ZrSe2S (P21/m), (001) surface, ending in 2 Se over Zr, from the bulk band edges by r²SCAN+rVV10 -> surface electron affinity 5.1 eV
α-B2O3 (P3121), (10-10) surface, ending in B over O (out of BO2) and O, from the bulk band edges by r2SCAN meta-GGA -> surface electron affinity 1.4 eV